Calculated properties

1. monoclinic lanthanum scandium chromium sulfide (La₂ScCrS₆) [P2₁/c], (001)-oriented surface, half a layer of La₂S₂ termination above 2 S, ScCr, 2 S and La₂S₂: r2SCAN unoccupied surface-state position below the conduction band edge 0.22 eV, tensile surface stress τ averaged over in-plane directions 0.5 N/m
2. α-P₃N₅ [C2/c], (100)-oriented surface, N termination above PN: r2SCAN unoccupied surface-state position below the conduction band edge 0.77 eV, tensile surface stress τ averaged over in-plane directions 1.0 N/m
3. orthorhombic potassium iron oxide (K₃FeO₄) [Pnma], (001)-oriented surface, K₂O termination above O: r²SCAN+U unoccupied surface-state position below the conduction band edge 0.16 eV, tensile surface stress τ averaged over in-plane directions 0.2 N/m
4. monoclinic Sb₃O₄Cl [P2/c], (110)-oriented surface, Sb termination above O: r2SCAN unoccupied surface-state position below the conduction band edge 0.12 eV, tensile surface stress τ averaged over in-plane directions -0.5 N/m